DFT results

Task: estimate the r2SCAN+rVV10 result for BaCuIn3 (I4mm).
Answer: net moment 0.0 μB/atom

Q: What does r2SCAN give for V2NbBi3O12 (P-4)?
A: The density is 7.03 g/cm³ and the cohesive energy is 5.31 eV/atom.